PET-MAD-S 1.6 (machine-learned potential) predicts that Cd$_{2}$Pb$_{2}$SeS$_{3}$ in C2 has a cell volume of 384.4 Å³ and a number of formula units Z of 2.

HISS gives Hf6MoCu in Pmmm a cell volume V of 162.9 Å³, a number of formula units Z of 1 and a volume per atom of 20.36 Å³.